Calculated properties

r²SCAN run on CuSi2P3 (Cc) finished: second-order elastic constant C44 = 56.6 GPa, second-order elastic constant C55 = 56.9 GPa, second-order elastic constant C66 = 73.5 GPa, second-order elastic constant C15 = 16.1 GPa, second-order elastic constant C25 = -17.7 GPa, second-order elastic constant C35 = -0.8 GPa
r2SCAN+U run on rhombohedral ScWF₆ (R-3) finished: second-order elastic constant C11 = 31.3 GPa, second-order elastic constant C12 = -12.6 GPa, second-order elastic constant C13 = 15.2 GPa, second-order elastic constant C33 = 45.2 GPa, second-order elastic constant C44 = 37.6 GPa, second-order elastic constant C14 = -21.1 GPa
r²SCAN run on CsCl-type LiHg finished: second-order elastic constant C11 = 49.5 GPa, second-order elastic constant C12 = 29.7 GPa, second-order elastic constant C44 = 28.6 GPa
r²SCAN run on anticotunnite magnesium silicide finished: second-order elastic constant C44 = 17.1 GPa, second-order elastic constant C55 = 38.9 GPa, second-order elastic constant C66 = 20.5 GPa
r²SCAN run on HgO (I4/mmm) finished: second-order elastic constant C11 = 178 GPa, second-order elastic constant C12 = 125 GPa, second-order elastic constant C13 = 122 GPa, second-order elastic constant C33 = 126 GPa, second-order elastic constant C44 = 24.9 GPa, second-order elastic constant C66 = 2.0 GPa
r²SCAN run on monoclinic HoNi₂B₂ (C2/c) finished: second-order elastic constant C44 = 86.5 GPa, second-order elastic constant C55 = 90.8 GPa, second-order elastic constant C66 = 71.4 GPa, second-order elastic constant C15 = 4.0 GPa, second-order elastic constant C25 = -18.5 GPa, second-order elastic constant C35 = 3.8 GPa
r²SCAN run on Mg2Cu6Ga5 (Pm-3) finished: second-order elastic constant C11 = 183 GPa, second-order elastic constant C12 = 70.8 GPa, second-order elastic constant C44 = 52.0 GPa
r2SCAN+rVV10 run on C9H8N4 (P42/n) finished: second-order elastic constant C16 = -0.7 GPa
r2SCAN+rVV10 run on C5H10Br2O2 (P21/c) finished: second-order elastic constant C44 = 7.2 GPa, second-order elastic constant C55 = 8.6 GPa, second-order elastic constant C66 = 7.3 GPa, second-order elastic constant C15 = -0.5 GPa, second-order elastic constant C25 = 1.4 GPa, second-order elastic constant C35 = 1.1 GPa
r²SCAN run on Sc2Pt2SbAs (Pm) finished: second-order elastic constant C11 = 213 GPa, second-order elastic constant C12 = 82.1 GPa, second-order elastic constant C13 = 81.6 GPa, second-order elastic constant C22 = 205 GPa, second-order elastic constant C23 = 90.1 GPa, second-order elastic constant C33 = 205 GPa
r2SCAN+rVV10 run on triclinic TeSe₃O (P1) finished: second-order elastic constant C11 = 20.3 GPa, second-order elastic constant C12 = 5.7 GPa, second-order elastic constant C13 = 6.1 GPa, second-order elastic constant C22 = 20.9 GPa, second-order elastic constant C23 = 13.5 GPa, second-order elastic constant C33 = 16.5 GPa
r2SCAN+U run on tetragonal CuCoAlO₄ (P4₁22) finished: second-order elastic constant C11 = 328 GPa, second-order elastic constant C12 = 106 GPa, second-order elastic constant C13 = 161 GPa, second-order elastic constant C33 = 267 GPa, second-order elastic constant C44 = 111 GPa, second-order elastic constant C66 = 56.0 GPa
r2SCAN+rVV10 run on triclinic C₁₀H₉Mo₂N₃O₈ (P-1) finished: second-order elastic constant C44 = 19.5 GPa, second-order elastic constant C55 = 10.5 GPa, second-order elastic constant C66 = 7.2 GPa, second-order elastic constant C14 = 2.6 GPa, second-order elastic constant C15 = -3.9 GPa, second-order elastic constant C16 = -2.0 GPa
r²SCAN run on BaCaCuF6 (Imma) finished: second-order elastic constant C44 = 2.0 GPa, second-order elastic constant C55 = 23.4 GPa, second-order elastic constant C66 = 36.3 GPa
r²SCAN run on tetragonal ordered Hf₁.₅Ti₀.₅Cu (P4mm) finished: second-order elastic constant C11 = 211 GPa, second-order elastic constant C12 = 75.2 GPa, second-order elastic constant C13 = 99.6 GPa, second-order elastic constant C33 = 176 GPa, second-order elastic constant C44 = 71.7 GPa, second-order elastic constant C66 = 51.0 GPa
r²SCAN run on monoclinic Ba₂RuO₂Se₂ (C2/m) finished: second-order elastic constant C46 = 4.0 GPa
r²SCAN run on schiavinatoite (NbBO₄) finished: second-order elastic constant C11 = 540 GPa, second-order elastic constant C12 = 39.1 GPa, second-order elastic constant C13 = 194 GPa, second-order elastic constant C33 = 638 GPa, second-order elastic constant C44 = 159 GPa, second-order elastic constant C66 = 88.4 GPa
r2SCAN+rVV10 run on monoclinic C₇H₇ClN₂ (Cc) finished: second-order elastic constant C11 = 35.0 GPa, second-order elastic constant C12 = 14.1 GPa, second-order elastic constant C13 = 13.5 GPa, second-order elastic constant C22 = 27.2 GPa, second-order elastic constant C23 = 12.2 GPa, second-order elastic constant C33 = 20.4 GPa
r2SCAN+rVV10 run on trigonal GaSiAsSe (P3m1) finished: second-order elastic constant C11 = 128 GPa, second-order elastic constant C12 = 28.7 GPa, second-order elastic constant C13 = 12.2 GPa, second-order elastic constant C33 = 27.1 GPa, second-order elastic constant C44 = 8.7 GPa, second-order elastic constant C14 = -5.0 GPa
r²SCAN run on monoclinic Ni₂Pd₃Pt (C2/m) finished: second-order elastic constant C46 = 3.6 GPa
r²SCAN run on Hf2Zr6Pd3Ag (P4/mmm) finished: second-order elastic constant C11 = 207 GPa, second-order elastic constant C12 = 77.0 GPa, second-order elastic constant C13 = 107 GPa, second-order elastic constant C33 = 146 GPa, second-order elastic constant C44 = 67.1 GPa, second-order elastic constant C66 = 46.7 GPa
r²SCAN run on HfRu3B (Pm-3m) finished: second-order elastic constant C11 = 514 GPa, second-order elastic constant C12 = 133 GPa, second-order elastic constant C44 = 138 GPa
r²SCAN run on tetragonal FeAlGe (I4mm) finished: second-order elastic constant C11 = 190 GPa, second-order elastic constant C12 = 107 GPa, second-order elastic constant C13 = 93.6 GPa, second-order elastic constant C33 = 239 GPa, second-order elastic constant C44 = 126 GPa, second-order elastic constant C66 = 98.5 GPa
r2SCAN+U+rVV10 run on ZnMn3O10 (P1) finished: second-order elastic constant C11 = 215 GPa, second-order elastic constant C12 = 50.4 GPa, second-order elastic constant C22 = 217 GPa, second-order elastic constant C23 = 6.3 GPa, second-order elastic constant C33 = 24.2 GPa
r²SCAN run on Ni4AlGe3 (Cm) finished: second-order elastic constant C46 = -9.2 GPa
r2SCAN+rVV10 run on monoclinic C₆H₆N₂O₄ (Pc) finished: second-order elastic constant C11 = 27.3 GPa, second-order elastic constant C12 = 15.0 GPa, second-order elastic constant C13 = 13.5 GPa, second-order elastic constant C22 = 20.7 GPa, second-order elastic constant C23 = 16.1 GPa, second-order elastic constant C33 = 40.8 GPa
r2SCAN+U run on orthorhombic NiUO₄ (Imma) finished: second-order elastic constant C11 = 315 GPa, second-order elastic constant C12 = 48.3 GPa, second-order elastic constant C13 = 15.6 GPa, second-order elastic constant C22 = 283 GPa, second-order elastic constant C23 = 66.5 GPa, second-order elastic constant C33 = 236 GPa
r²SCAN run on monoclinic Ca₃Ir₂C (C2/c) finished: second-order elastic constant C44 = 28.2 GPa, second-order elastic constant C55 = 44.6 GPa, second-order elastic constant C66 = 9.0 GPa, second-order elastic constant C15 = -47.8 GPa, second-order elastic constant C25 = -8.6 GPa, second-order elastic constant C35 = -6.7 GPa
r²SCAN run on La2RhB10 (Pbam) finished: second-order elastic constant C11 = 382 GPa, second-order elastic constant C12 = 134 GPa, second-order elastic constant C13 = 55.4 GPa, second-order elastic constant C22 = 383 GPa, second-order elastic constant C23 = 53.7 GPa, second-order elastic constant C33 = 457 GPa
r²SCAN run on trigonal ordered Ge₀.₅Si₀.₅O₂ (P3₁21) finished: second-order elastic constant C11 = 73.3 GPa, second-order elastic constant C12 = 20.6 GPa, second-order elastic constant C13 = 22.6 GPa, second-order elastic constant C33 = 112 GPa, second-order elastic constant C44 = 46.9 GPa, second-order elastic constant C14 = 6.6 GPa
r²SCAN run on cubic ErHg (Pm-3m) finished: second-order elastic constant C11 = 106 GPa, second-order elastic constant C12 = 64.9 GPa, second-order elastic constant C44 = 42.4 GPa
r²SCAN run on La4Pd12Zn (Im-3m) finished: second-order elastic constant C11 = 171 GPa, second-order elastic constant C12 = 94.1 GPa, second-order elastic constant C44 = 30.7 GPa